Compound & Symmetry & Theory & Result \\
\hline
scandium tin bismuth telluride (Sc6Sn2BiTe3) & C2/m & r²SCAN+rVV10 & ε2 at 3 eV excluding the intraband (Drude) term 10; ε2 at 5 eV excluding the intraband (Drude) term 8.1 \\
CrRhGa2 intermetallic & Fm-3m & r2SCAN & ε2 at 0.5 eV excluding the intraband (Drude) term 19; ε2 at 0.75 eV excluding the intraband (Drude) term 23; ε2 at 1 eV excluding the intraband (Drude) term 22; ε2 at 1.25 eV excluding the intraband (Drude) term 19; ε2 at 1.5 eV excluding the intraband (Drude) term 16; ε2 at 2 eV excluding the intraband (Drude) term 17 \\
LaCuAu4Ga2 intermetallic & R-3m & r2SCAN & ε2 at 3 eV excluding the intraband (Drude) term 9.1; ε2 at 5 eV excluding the intraband (Drude) term 7.2 \\
CaYRh4Sn2 & P-6m2 & r2SCAN & ε2 at 3 eV excluding the intraband (Drude) term 9.7; ε2 at 5 eV excluding the intraband (Drude) term 7.6 \\
calcium iridium germanide (CaIr2Ge2) & I4/mmm & r2SCAN & ε2 at 3 eV excluding the intraband (Drude) term 10; ε2 at 5 eV excluding the intraband (Drude) term 8.3 \\
La2PtIn intermetallic & Cmcm & r2SCAN & ε2 at 0.5 eV excluding the intraband (Drude) term 71; ε2 at 0.75 eV excluding the intraband (Drude) term 53; ε2 at 1 eV excluding the intraband (Drude) term 33; ε2 at 1.25 eV excluding the intraband (Drude) term 24; ε2 at 1.5 eV excluding the intraband (Drude) term 19; ε2 at 2 eV excluding the intraband (Drude) term 14 \\
Mg3RuAg2In3 intermetallic & P-62m & r2SCAN & ε2 at 3 eV excluding the intraband (Drude) term 15; ε2 at 5 eV excluding the intraband (Drude) term 3.7 \\
Pu5Os3 & I4/mcm & r2SCAN & ε2 at 3 eV excluding the intraband (Drude) term 22; ε2 at 5 eV excluding the intraband (Drude) term 11 \\